Ba<sub>3</sub>Au<sub>3</sub>Zn<sub>8</sub> (space group #12) by r²SCAN -> unit cell volume (Z = 2) 640.6 Å³